First-principles data

Formula & Space group & Method & Volume of the conventional unit cell [Å³] & Number of formula units Z & Volume per atom [Å³] \\
\hline
monoclinic Hf3ZrO2 & C2/m & r2SCAN+rVV10 & 366.5 & 4 & 15.27 \\